Computed values

* Cu2InAlSe4 (I-4): r2SCAN meta-GGA conduction-band effective mass parallel to the ab plane 0.11 m0, m<sub>e</sub>* along c 0.13 m0
* triclinic C<sub>16</sub>H<sub>12</sub>Br<sub>2</sub>CuN<sub>8</sub> (P-1, no. 2): r2SCAN+rVV10 electron effective mass at 11° from the b axis 4.1 m0, electron effective mass at 15° from the c axis 7.8 m0
* Lu6Ge4O17 (P2/c): r2SCAN meta-GGA m<sub>e</sub>* at 15° from the (100) plane normal 0.41 m0, effective mass of electrons along the crystallographic b axis 0.42 m0, electron effective mass at 15° from the c axis 0.46 m0
* Ac2AuP2O (C2/m): r2SCAN meta-GGA effective electron mass in the a direction 0.12 m0, effective mass of electrons along the crystallographic b axis 0.62 m0, m<sub>e</sub>* (⊥ ab) 1.1 m0
* triclinic C<sub>5</sub>H<sub>15</sub>NO<sub>7</sub>P<sub>2</sub> (P-1, no. 2): r2SCAN+rVV10 electron effective mass m<sub>e</sub>* at 14° to [110] 0.84 m0, electron effective mass m<sub>e</sub>* at 5° to [011] 1.4 m0, electron effective mass m<sub>e</sub>* at 13° to [1−11] 1.7 m0
* tetragonal Cs<sub>7</sub>O<sub>2</sub>Br<sub>3</sub> (I4/mmm, no. 139): r2SCAN+rVV10 conduction-band effective mass parallel to the ab plane 0.40 m0, m<sub>e</sub>* along c 0.48 m0
* rhombohedral Ba<sub>3</sub>NpS<sub>6</sub> (R-3c, no. 167): r2SCAN+rVV10 conduction-band effective mass parallel to the ab plane 3.3 m0, m<sub>e</sub>* along c 2.9 m0
* monoclinic manganese pyrovanadate (P2<sub>1</sub>/c, no. 14): r2SCAN+U effective mass of electrons along the crystallographic b axis 7.0 m0, electron effective mass m<sub>e</sub>* at 7° to [10−1] 8.9 m0, electron effective mass m<sub>e</sub>* at 13° to [101] 11 m0
* rhombohedral CmHCl<sub>2</sub> (R3m, no. 160): r2SCAN+rVV10 conduction-band effective mass parallel to the ab plane 8.3 m0
* monoclinic Rb<sub>6</sub>ZnCoO<sub>5</sub> (Cm, no. 8): r2SCAN+U electron effective mass m<sub>e</sub>* at 8° to [101] 0.41 m0, effective mass of electrons along the crystallographic b axis 0.42 m0, electron effective mass m<sub>e</sub>* at 6° to [10−1] 0.51 m0
* SrBePF (P4/nmm): r2SCAN meta-GGA conduction-band effective mass parallel to the ab plane 0.41 m0, m<sub>e</sub>* along c 3.9 m0
* hexagonal ordered K<sub>2.5</sub>Li<sub>0.5</sub>Bi (P6<sub>3</sub>/mmc, no. 194): r2SCAN+rVV10 conduction-band effective mass parallel to the ab plane 0.15 m0, m<sub>e</sub>* along c 0.14 m0